Pb2CoSbO6 (space group Fm-3m, no. 225) by PBEsol+DMFT → max. long-lived d moment (PM state) 3.703 Bohr magnetons, max. d-shell μ_inst 3.739 Bohr magnetons
K2VCl3F(010) (space group Immm, no. 71), film thickness 9.8 Å by PBEsol+DMFT (remark: not the ground state) → max. long-lived d moment (PM state) 2.967 Bohr magnetons, max. d-shell μ_inst 3.020 Bohr magnetons